[SevenNet-l3i5 (machine-learned potential)] Y2N (P-3m1): average volume per atom = 21.0 A^3/atom
[DFT-PBEsol] Au₃NbTe₄ (P4̄3m, #215), biaxially strained by -2% in the (110) plane: average volume per atom = 29.0 A^3/atom
[DFT-r2SCAN] V3GaC (Cmcm): average volume per atom = 12.0 A^3/atom
[DFT-r2SCAN] Ca₄AgZn₃ (Pmm2, #25): average volume per atom = 26.4 A^3/atom
[r2SCAN+rVV10] Bi(SH)S (Pnma, #62): average volume per atom = 21.0 A^3/atom
[r2SCAN+U] Mg2TiO4 (Cmmm): average volume per atom = 10.8 A^3/atom
[DFT-r2SCAN] AlBP₂ (Pmc2₁, #26): average volume per atom = 15.8 A^3/atom
[DFT-r2SCAN] La₃Y₂ (P3̄m1, #164): average volume per atom = 35.9 A^3/atom